Calculated properties

Crystal & Symmetry & Case & Method & Result \\
\hline
Li2UCl5 & Pmmn, No. 59 & - & r2SCAN+U & shortest Li–Cl bond length 2.42 Å; shortest U–Cl bond length 2.84 Å \\
ordered W0.75Mo0.25Te0.5Se1.5 & P-6m2, No. 187 & at 300 K & r2SCAN+rVV10 & frequency at 50% cumulative lattice thermal conductivity for 100 nm grains 78 1/cm; frequency at 90% cumulative lattice thermal conductivity for 100 nm grains 121 1/cm \\
CsLaCdO3 & P21/m & - & DFT (r2SCAN) & electron effective mass mn* (density of states) 0.64 mₑ; electron effective density of states (Nc) at 300 K 1.3e+19 cm⁻³; energy separation between the two lowest conduction bands 1.31 eV; hole mass 5.2 mₑ; mdh* 13 mₑ; hole effective density of states (Nv) at 300 K 1.2e+21 cm⁻³ \\
Y2RuPt3Ge4 & P-4m2, No. 115 & - & DFT (r2SCAN) & real permittivity ε′ at 633 nm -3.5; dielectric loss factor ε″ at 633 nm wavelength 20 \\
Dy2Ni3B6 & Cmmm & - & DFT (r2SCAN) & volume 10.4 Å3/atom \\
V2Rh3Si & Cmmm & - & DFT (r2SCAN) & shortest Rh–Si bond length 2.49 Å; shortest V–Rh bond length 2.53 Å \\
Y2BiSb & I4_1/amd, No. 141 & - & r2SCAN+rVV10 & average Bader volume of Y 17.1 Å^3; average Bader volume of Bi 43.9 Å^3; average Bader volume of Sb 43.2 Å^3 \\
BaLa2ZnSe5 & I4/mcm, No. 140 & - & SG4 & E_form -1.73 eV atom⁻¹ \\
SrNi4Sn2 & I4/mcm, No. 140 & - & DFT (PBEsol) & E_form -0.34 eV atom⁻¹ \\
Tm2MoO6 & C2/c, No. 15 & - & DFT (r2SCAN) & hole effective mass along the c axis 0.75 mₑ \\
C12H8MnN4S2 & C2/c, No. 15 & - & r2SCAN+rVV10 & rigidity modulus 6.7 GPa; elastic modulus 17.3 GPa; negative ratio of transverse to axial strain 0.29; density 1.73 g/cm³; bulk modulus 11.8 GPa; universal anisotropy index (5G_V/GR + KV/KR − 6) 2.2 \\
ThRhSn & P-62m & - & DFT (r2SCAN) & C11 186 GPa; C12 86.9 GPa; C13 102 GPa; C33 209 GPa; C44 59.4 GPa \\